With DFT (PBEsol), we obtain for LaCo4Tl4 [I4/m] a unit-cell volume (Z = 2) of 344.9 Å³.

Calculations on rhombohedral N<sub>4</sub>NbTi<sub>2</sub>V [R3m] with GFN1-xTB (tight binding) yield a cell volume (hexagonal axes, Z = 3) of 198.2 Å³.